With r²SCAN+rVV10, we obtain for monolayer WS2 on NiSi2(110) a rigid work of separation of 0.355 J m-2, a monolayer–substrate separation of 3.33 angstrom, a work function Φ of the contact of 4.94 eV and a vacuum level shift on adding the 2D layer of -0.124 eV.
Calculations on an Al(111) contact to phosphorene monolayer with r²SCAN+rVV10 yield a rigid work of separation of 0.691 J m-2, a monolayer–substrate separation of 2.697 angstrom and a work function Φ of the contact of 4.086 eV.